Calculated properties

P4/nmm LaOF(001) on P-6m2 WN(10-10) was studied in r²SCAN+rVV10 (remark: an idealized interface; this method failed its lab check), where its inverse interfacial capacitance density in the optical limit equals 0.5 m²/F and its clamped-ion EOT penalty equals 0.2 Å.